| Formula | Symmetry | Functional | Result |
|---|---|---|---|
| MgGeP₂ | I4̄2d | vdW-DF-cx | unit-cell volume (Z = 4) 363.9 Å³; volume per atom 22.74 Å³ |
| Ca₂HgZnS₄ | R3m | PBEsol | unit-cell volume (hexagonal axes, 24 atoms) 621.6 Å³ |
| WTe₂ | R3m | rev-vdW-DF2 | unit-cell volume (hexagonal axes, Z = 3) 232.5 Å³ |
| AuInSb₂ | Pmm2 | r2SCAN | unit-cell volume (4 atoms) 97.55 Å³; volume per atom 24.39 Å³ |
| Ti₂CSi | Pmn2₁ | MS1 | unit-cell volume (Z = 2) 99.04 Å³ |
| Fe₃GaTe₂ | P6₃/mmc | r2SCAN | unit-cell volume (Z = 2) 246.8 Å³ |
| Cs2HgSnTe4 | Fddd | r2SCAN+rVV10 | unit-cell volume 2680 Å³; number of atoms in the cell 64; volume per atom 41.88 Å³ |
| Ni₂CuIn₂ | P3̄m1 | r2SCAN | unit-cell volume 79.05 Å³; number of atoms in the cell 5 |
| delafossite CuTaN2 | R-3m | r2SCAN | unit-cell volume (hexagonal axes, Z = 3) 148.4 Å³; volume per atom 12.37 Å³ |
| α-Fe2O3 | R-3c | r2SCAN+U | unit-cell volume (hexagonal axes, 30 atoms) 304.2 Å³; volume per atom 10.14 Å³ |
| Ca₆ZrS₈ | Fm3̄m | SCAN | unit-cell volume 1436 Å³; number of atoms in the cell 60; volume per atom 23.93 Å³ |
| C15 ThIr₂ | - | r2SCAN | unit-cell volume 452.2 Å³; number of atoms in the cell 24 |
| SrLi | Pm3̄m | PET-OMat-S (machine-learned potential) | unit-cell volume 76.21 Å³; number of formula units Z 1 |
| HfPdPtGa | F-43m | r2SCAN | unit-cell volume (Z = 4) 261.6 Å³ |
| ZnGaSnBi₃ | Imm2 | LDA | unit-cell volume (12 atoms) 396.3 Å³ |
| NiCoF6 | R-3 | r2SCAN+U | unit-cell volume (hexagonal axes, Z = 3) 262.8 Å³; volume per atom 10.95 Å³ |